First-principles data

formula & symmetry & functional & result \\
\hline
MgCu$_5$Ba$_6$Li$_5$Ge$_4$Si$_2$S$_{24}$ & P2 & r2SCAN & cell volume V (Z = 1) 1069 Å³; volume per atom 22.74 Å³ \\
RhLi$_2$Cl$_6$ & P2$_1$/c & r2SCAN & cell volume (Z = 2) 390.2 Å³ \\
Co2Pt & I4/mmm & MEAM (force field) & volume of the unit cell (6 atoms) 76.21 Å³ \\
Zr3B2C2 & R-3m & PBEsol & cell volume (hexagonal axes, Z = 3) 243.8 Å³ \\